First-principles data

compound & space group & theory & average volume per atom [Å³/atom] \\
\hline
NSc2 & R-3m, No. 166 & PBEsol & 15.7 \\